Simulation summary

1. C16H14S4 (P2_1/c): r2SCAN+rVV10 shifted to the HSE06 gap photon energy at which the direct absorption coefficient reaches 1 μm⁻¹ 3.00 eV, calculated E_onset − Eg 0.14 eV, photon energy at which the direct absorption coefficient reaches 10 μm⁻¹ 3.53 eV, α_dir(589 nm) 0.00 per μm, photovoltaic efficiency limit of a 0.5 μm film from direct optical transitions 4.4 %
2. Sr2PdGa3Sn4 (P-4m2): r2SCAN CIE L* 80, CIE 1976 a* coordinate 1, CIE b* -1, C* (CIELAB color) 2
3. Nb5Mo4Rh (P4/mmm): r2SCAN average net Bader charge per Nb atom 0.71 e, average net Bader charge per Mo atom -0.58 e, average net Bader charge per Rh atom -1.22 e
4. Sr2Ti2As2OF2 (I4/mmm): r2SCAN B/G 1.66, longitudinal sound velocity 5.44 km s⁻¹, shear wave velocity 3.14 km s⁻¹, average elastic wave velocity vm 3.49 km s⁻¹, characteristic Debye temperature Θ 398 K, minimum lattice thermal conductivity κ_min 0.96 W m-1 K-1
5. cubic ZrC(100)/cubic ZnSe(110) junction: r2SCAN+rVV10 d_min (film–substrate) 2.00 Å, interface dipole Δ -0.520 eV
6. Ba4AgSe3 (Pmmm): r2SCAN+rVV10 bulk resistivity times mean free path along the axis where the product is largest 67.9 ×10⁻¹⁶ Ω m², charge-current spin polarization Pj 22 %
7. Rb4Au2O (I4/mmm): r2SCAN elastic stiffness C11 31.2 GPa, elastic stiffness C12 4.0 GPa, elastic stiffness C13 7.1 GPa, elastic stiffness C33 27.4 GPa, elastic stiffness C44 3.2 GPa, elastic stiffness C66 5.3 GPa
8. CuC2P3 (Cmcm): TASK mean density of states in a window of roughly ±0.4 eV centred on EF 0.278 states/eV per atom